Computed values

| Compound | Space group | Functional | Remark | Result |
|---|---|---|---|---|
| Ba12MgAg6 | Im-3 | r²SCAN | - | energy above hull 9 meV/atom; cohesive energy 2.45 eV/atom; states at Fermi level 1.00 per eV per atom; unenhanced Sommerfeld coefficient 44.8 mJ/(mol K²); density 4.54 g/cm³ |
| TaRu3 | Pnma | r²SCAN | - | energy above hull 108 meV/atom; cohesive energy 6.87 eV/atom; states at Fermi level 0.70 per eV per atom; unenhanced Sommerfeld coefficient 6.56 mJ/(mol K²); density 13.79 g/cm³; formation energy with spin-orbit coupling -0.164 eV/atom |
| AcPdSi$_{3}$ | I4mm | r²SCAN | - | energy above hull 0.0 meV/atom; cohesive energy 5.00 eV/atom; states at Fermi level 0.23 per eV per atom; unenhanced Sommerfeld coefficient 2.75 mJ/(mol K²); density 7.18 g/cm³; formation energy with spin-orbit coupling -0.675 eV/atom |
| BaAgZnGa$_{2}$ | I-4m2 | r²SCAN | - | energy above hull 39 meV/atom; cohesive energy 2.76 eV/atom; states at Fermi level 0.53 per eV per atom; unenhanced Sommerfeld coefficient 6.30 mJ/(mol K²); density 6.59 g/cm³ |
| Ni$_{2}$Ga$_{2}$Ge | P-3m1 | r²SCAN | - | energy above hull 51 meV/atom; cohesive energy 4.08 eV/atom; states at Fermi level 0.27 per eV per atom; unenhanced Sommerfeld coefficient 3.15 mJ/(mol K²); density 7.99 g/cm³ |
| Ra2Cu2AmNbO8 | P4/mmm | r2SCAN+U | - | energy above hull 23 meV/atom; states at Fermi level 0.11 per eV per atom; unenhanced Sommerfeld coefficient 3.8 mJ/(mol K²); density 8.92 g/cm³; formation energy with spin-orbit coupling -2.550 eV/atom |
| AuTa2S4 | Imm2 | r²SCAN | - | energy above hull 21 meV/atom; cohesive energy 5.46 eV/atom; states at Fermi level 0.46 per eV per atom; unenhanced Sommerfeld coefficient 7.56 mJ/(mol K²); density 7.65 g/cm³; formation energy with spin-orbit coupling -0.998 eV/atom |
| ScNi2Al | Fm-3m | r²SCAN | - | energy above hull 0.0 meV/atom; cohesive energy 4.85 eV/atom; states at Fermi level 0.54 per eV per atom; unenhanced Sommerfeld coefficient 5.12 mJ/(mol K²); density 5.80 g/cm³ |
| CsPdPaSe$_{3}$ | P2$_{1}$/m | r2SCAN+rVV10 | - | energy above hull 30 meV/atom; cohesive energy 4.72 eV/atom; states at Fermi level 0.40 per eV per atom; unenhanced Sommerfeld coefficient 5.70 mJ/(mol K²); density 6.60 g/cm³; formation energy with spin-orbit coupling -1.370 eV/atom |
| Pt$_{2}$Te$_{3}$ | R-3m | r2SCAN+rVV10 | - | energy above hull 0.0 meV/atom; cohesive energy 4.37 eV/atom; states at Fermi level 0.26 per eV per atom; unenhanced Sommerfeld coefficient 3.05 mJ/(mol K²); density 10.69 g/cm³; formation energy with spin-orbit coupling -0.387 eV/atom |
| BaLaNi$_{10}$ | Pmmm | r²SCAN | - | energy above hull 65 meV/atom; cohesive energy 4.43 eV/atom; states at Fermi level 0.71 per eV per atom; unenhanced Sommerfeld coefficient 20.2 mJ/(mol K²); density 8.29 g/cm³ |
| MgAu$_{2}$Zn | Fm-3m | r²SCAN | - | energy above hull 0.0 meV/atom; cohesive energy 2.93 eV/atom; states at Fermi level 0.24 per eV per atom; unenhanced Sommerfeld coefficient 2.24 mJ/(mol K²); density 12.22 g/cm³; formation energy with spin-orbit coupling -0.432 eV/atom |
| ScRh$_{4}$In$_{3}$ | I4/mmm | r²SCAN | - | energy above hull 0.0 meV/atom; cohesive energy 4.85 eV/atom; states at Fermi level 0.38 per eV per atom; unenhanced Sommerfeld coefficient 7.28 mJ/(mol K²); density 10.14 g/cm³ |
| LaIr$_{2}$Si | I4$_{1}$/amd | r²SCAN | - | energy above hull 0.0 meV/atom; cohesive energy 6.79 eV/atom; states at Fermi level 0.33 per eV per atom; unenhanced Sommerfeld coefficient 3.16 mJ/(mol K²); density 12.06 g/cm³; formation energy with spin-orbit coupling -1.054 eV/atom |
| Ba2Zn4Ga3Ge | P-4m2 | r²SCAN | - | energy above hull 67 meV/atom; cohesive energy 2.61 eV/atom; states at Fermi level 0.45 per eV per atom; unenhanced Sommerfeld coefficient 10.5 mJ/(mol K²); density 6.20 g/cm³ |
| Co$_{2}$Ga$_{5}$ | P6$_{3}$/mmc | r²SCAN | - | energy above hull 65 meV/atom; cohesive energy 3.51 eV/atom; states at Fermi level 0.12 per eV per atom; unenhanced Sommerfeld coefficient 1.96 mJ/(mol K²); density 8.06 g/cm³ |
| Au$_{3}$InSn | P2$_{1}$/m | r²SCAN | - | energy above hull 65 meV/atom; cohesive energy 3.29 eV/atom; states at Fermi level 0.35 per eV per atom; unenhanced Sommerfeld coefficient 4.10 mJ/(mol K²); density 12.83 g/cm³; formation energy with spin-orbit coupling -0.102 eV/atom |
| Sr$_{2}$In$_{5}$Sn | I4mm | r²SCAN | - | energy above hull 54 meV/atom; cohesive energy 2.79 eV/atom; states at Fermi level 0.35 per eV per atom; unenhanced Sommerfeld coefficient 6.56 mJ/(mol K²); density 6.02 g/cm³; formation energy with spin-orbit coupling -0.442 eV/atom |
| La3MgAl | Cmcm | r²SCAN | - | energy above hull 36 meV/atom; cohesive energy 3.63 eV/atom; states at Fermi level 0.68 per eV per atom; unenhanced Sommerfeld coefficient 8.05 mJ/(mol K²); density 4.98 g/cm³ |
| Sc6CuGa5 | Cmmm | r²SCAN | - | energy above hull 43 meV/atom; cohesive energy 4.11 eV/atom; states at Fermi level 0.53 per eV per atom; unenhanced Sommerfeld coefficient 14.9 mJ/(mol K²); density 5.13 g/cm³ |
| CrPt$_{4}$CuGa$_{2}$ | P4/mmm | r²SCAN | - | energy above hull 33 meV/atom; cohesive energy 5.00 eV/atom; states at Fermi level 0.43 per eV per atom; unenhanced Sommerfeld coefficient 8.08 mJ/(mol K²); density 15.02 g/cm³; formation energy with spin-orbit coupling -0.496 eV/atom |
| Y3Zn4Si2 | C2/m | r²SCAN | - | energy above hull 12 meV/atom; cohesive energy 3.69 eV/atom; states at Fermi level 0.40 per eV per atom; unenhanced Sommerfeld coefficient 8.46 mJ/(mol K²); density 5.51 g/cm³ |
| Y9Pt13 | C2/m | r²SCAN | - | energy above hull 49 meV/atom; cohesive energy 6.27 eV/atom; states at Fermi level 0.34 per eV per atom; unenhanced Sommerfeld coefficient 17.6 mJ/(mol K²); density 12.42 g/cm³; formation energy with spin-orbit coupling -1.182 eV/atom |
| Ho$_{3}$Os$_{4}$Si$_{13}$ | Pm-3n | r²SCAN | 4f levels left out | energy above hull 125 meV/atom; states at Fermi level 0.27 per eV per atom; unenhanced Sommerfeld coefficient 12.8 mJ/(mol K²); density 8.01 g/cm³; formation energy with spin-orbit coupling -0.453 eV/atom |
| Ca$_{4}$Pt | Cmce | r2SCAN+rVV10 | - | energy above hull 36 meV/atom; cohesive energy 3.45 eV/atom; states at Fermi level 0.60 per eV per atom; unenhanced Sommerfeld coefficient 7.10 mJ/(mol K²); density 3.26 g/cm³; formation energy with spin-orbit coupling -0.430 eV/atom |
| Y4CuAg3 | P4/mmm | r²SCAN | - | energy above hull 8 meV/atom; cohesive energy 3.92 eV/atom; states at Fermi level 0.55 per eV per atom; unenhanced Sommerfeld coefficient 10.40 mJ/(mol K²); density 6.68 g/cm³ |
| La$_{2}$AgSn$_{2}$ | C2/m | r²SCAN | - | energy above hull 34 meV/atom; cohesive energy 4.22 eV/atom; states at Fermi level 0.36 per eV per atom; unenhanced Sommerfeld coefficient 4.25 mJ/(mol K²); density 7.21 g/cm³; formation energy with spin-orbit coupling -0.770 eV/atom |
| LaPd$_{5}$Au$_{2}$ | I4/mmm | r²SCAN | - | energy above hull 53 meV/atom; cohesive energy 4.37 eV/atom; states at Fermi level 0.26 per eV per atom; unenhanced Sommerfeld coefficient 4.80 mJ/(mol K²); density 12.7 g/cm³; formation energy with spin-orbit coupling -0.457 eV/atom |
| Ti$_{3}$Mn$_{2}$Ge$_{3}$ | P6$_{3}$/mcm | r²SCAN | - | energy above hull 83 meV/atom; cohesive energy 4.54 eV/atom; states at Fermi level 0.36 per eV per atom; unenhanced Sommerfeld coefficient 6.88 mJ/(mol K²); density 6.45 g/cm³ |
| EuTi(PO$_{4}$)$_{2}$ | C2 | r²SCAN | - | energy above hull 6 meV/atom; cohesive energy 5.97 eV/atom; states at Fermi level 0.35 per eV per atom; unenhanced Sommerfeld coefficient 9.8 mJ/(mol K²); density 4.27 g/cm³ |
| Ni$_{14}$ZnGa | Amm2 | r²SCAN | - | energy above hull 48 meV/atom; cohesive energy 4.39 eV/atom; states at Fermi level 1.03 per eV per atom; unenhanced Sommerfeld coefficient 38.7 mJ/(mol K²); density 9.19 g/cm³ |
| BaRuAsF | P4/nmm | r²SCAN | - | energy above hull 0.0 meV/atom; cohesive energy 5.11 eV/atom; states at Fermi level 0.17 per eV per atom; unenhanced Sommerfeld coefficient 1.60 mJ/(mol K²); density 6.71 g/cm³ |